Simulation summary

We ran DFT (r2SCAN) on B4O12Sc3Tl (R32) and found that its specific heat at constant volume at 298 K is 0.554 J/(g K).
We ran hybrid DFT (HSE06) on the V_O-H_i associate in cubic O3Y2 (Ia-3) (remark: the atom fills the vacancy) and found that its E_bind (V_O^{+2} + H_i^{-1} ⇌ (V_O–H_i)^{+1}, energy cost of separating the pair) is 2.59 eV.
When Al5Fe (P-62m) (ferromagnetic (10-10) sheets with alternating magnetization) is calculated with DFT-PBEsol, the V/N is 14.2 Å3/atom.
We ran r²SCAN, corrected for spin-orbit coupling on PbCl2-type S2Th and found that its formation energy per atom is -2.30 eV/atom. Experiment gives it a formation enthalpy of -626.3 kJ/mol (298 K).
We ran hybrid DFT (HSE06) on AuSnAs (C2) (remark: doubtful: it includes the strain energy of another functional's geometry) and found that its formation energy per atom is -0.10 eV/atom.
When Sb_Mo in MoS2Te2W (P2_1/m) (site fraction 1/4) is calculated with rVV10, the substitution energy is 3.55 eV.
We ran r²SCAN+rVV10 shifted to the HSE06 gap on C7H7LiO4 (P2_1/c) and found that its n∞ is 1.71, its high-frequency relative permittivity is 2.92, its 589 nm refractive index is 1.75, its long-wavelength birefringence is 0.185, its birefringence at 589 nm is 0.199 and its νd is 21.
We ran DFT (r2SCAN) on Ca2RhPd3Sn4 (P-4m2) and found that its NN Pd–Sn separation is 2.61 Å, its NN Rh–Sn separation is 2.63 Å and its NN Ca–Pd separation is 3.36 Å.
We ran r²SCAN+rVV10 on Ia-3 Pr2O3(110) on P-4m2 AlInP2(112) [zincblende (110)] and found that its ideal work of separation (W_sep) is 1.75 J/m², its shortest interatomic distance across the interface is 1.77 Å and its interface dipole is -2.75 eV.
When NaP2RbZn2 (P-3m1) is calculated with DFT (r2SCAN), the V/N is 22.9 Å3/atom.
We ran r²SCAN with HSE06 band edges on thallium deposited on cadmium telluride (001) (remark: this method failed a lab check: a barrier's change between two contacts on one III–V crystal; this method failed a lab check: a barrier's change between two nitrides or other such compounds on Si or Ge) and found that its φBn is 0.156 eV and its φBp is 1.09 eV.
When double perovskite Ba2MgWO6 (Fm-3m) (on the r2SCAN structure) is calculated with HLE17, the computed smallest valence-to-conduction band separation at the same k-point is 3.13 eV.
When V2Ga5 deposited on aluminum antimonide (001) is calculated with r²SCAN with HSE06 band edges (remark: this method failed its lab check), the φBn is 1.07 eV and the φBp is 0.50 eV.
We ran DFT (r2SCAN) on AgInPdSr (R3m) and found that its ħω_p (intraband, unscreened) is 5.85 eV, its unscreened plasma energy (minimum over polarisation directions) is 3.59 eV, its ħω of the lowest plasmon is 8.65 eV, its plasmonic figure of merit −ε′/ε″ at 633 nm is 1.9, its solar absorptance αs (opaque) is 31 % and its luminous transmittance T_lum for a 10 nm thin film is 63 %.
We ran DFT (r2SCAN) on Rb2ScF5 (C2/m) and found that its ∂Eg/∂p is 27.3 meV/GPa, its computed band gap volume deformation potential is -0.91 eV, its computed derivative of the smallest direct gap with respect to ln V is -0.92 eV and its hydrostatic bulk modulus is 33.5 GPa.
When Rb2TlBi (P21/m) is calculated with r²SCAN+rVV10 shifted to the HSE06 gap, the n∞ is 3.42, the high-frequency relative permittivity is 11.7, the 589 nm refractive index is 3.13, the long-wavelength birefringence is 1.284, the birefringence at 589 nm is 2.173 and the threshold energy for direct absorption of 1 per micrometer is 0.63 eV.